First-principles data

r2SCAN+U predicts that the (010) surface of Sr2Mn(PO4)(P2O7) (space group P21/c) (ending in Sr (out of SrMnPO3) over O, O (out of PO3), O, PO2 (out of PO3), MnPO (out of SrMnPO) and 2 O) has a surface energy σ of 0.7 J/m².
r2SCAN meta-GGA gives In5Sn4Bi (space group P4/mmm) a C11 of 56.6 GPa, a C12 of 44.0 GPa, a C13 of 42.4 GPa, a C33 of 50.3 GPa, a C44 of 13.3 GPa and a C66 of 2.0 GPa.